Simulation summary

rhombohedral AgTaCl6 (silver tantalum chloride) (R-3) by r²SCAN+rVV10 -> average QTAIM atomic volume of Ag 18.8 Å3, average QTAIM atomic volume of Ta 10.8 Å3, average QTAIM atomic volume of Cl 27.1 Å3
orthorhombic CuZnAl intermetallic (Imm2) by r2SCAN -> average QTAIM atomic volume of Cu 15.7 Å3, average QTAIM atomic volume of Zn 15.2 Å3, average QTAIM atomic volume of Al 9.5 Å3
orthorhombic NaLi2AsO4 (Pmn21) by r2SCAN -> average QTAIM atomic volume of Na 8.5 Å3, average QTAIM atomic volume of Li 3.1 Å3, average QTAIM atomic volume of As 7.8 Å3, average QTAIM atomic volume of O 17.1 Å3
orthorhombic Y4Ni3Al intermetallic (Pmm2) by r2SCAN -> average QTAIM atomic volume of Y 17.5 Å3, average QTAIM atomic volume of Ni 25.0 Å3, average QTAIM atomic volume of Al 24.9 Å3